DFT results

Calculations on AlF3 [Pm-3m] with r2SCAN yield a volume of the conventional unit cell of 46.48 Å³ and a number of formula units Z of 1.

Calculations on Cd2SeTe [#156] with MACE-MPA-0 (machine-learned potential) yield a volume of the conventional unit cell of 134.0 Å³ and a number of formula units Z of 1.